With HSE06, we obtain for 3R-CuSCN a unit cell volume (hexagonal axes) of 215.4 Å³ and a number of formula units Z of 3.